Simulation summary

compound; space group; functional; remark; result
CrNi6Cu; P4/mmm; r²SCAN; -; average local spin moment of chromium inside atom-centered spheres 2.37 Bohr magnetons
Ti2FeGa2; I41/amd; r²SCAN; -; average local spin moment of iron inside atom-centered spheres 0.74 Bohr magnetons
Ti2Cr3Mn; R-3m; r²SCAN; -; average local spin moment of manganese inside atom-centered spheres 1.48 Bohr magnetons
TaCrMn; Imma; r²SCAN; With all its spins parallel, the crystal lies 7.5 meV per spin above this order in r2SCAN, which is far less than in the model. So its spins don't follow the model, and none of these values can be relied on; "average local spin moment of chromium inside atom-centered spheres 1.01 Bohr magnetons; average local spin moment of manganese inside atom-centered spheres 2.16 Bohr magnetons"